Simulation summary

Compound & Symmetry & System & Functional & Result \\
\hline
monoclinic HfZrTiPd$_4$As$_4$ & Pm, monoclinic & hole carriers & HSE06 + spin-orbit coupling & Seebeck coefficient at 900 K and a carrier concentration of 1e+18 cm⁻³ 11 uV/K; Seebeck coefficient at 900 K and a carrier concentration of 1e+19 cm⁻³ 12 uV/K; Seebeck coefficient at 900 K and a carrier concentration of 1e+20 cm⁻³ 19 uV/K; Seebeck coefficient at 900 K and a carrier concentration of 1e+21 cm⁻³ 53 uV/K \\
SnSeO5 & C2/c & - & DFT-HSE06 & theoretical energy gap 3.8 eV \\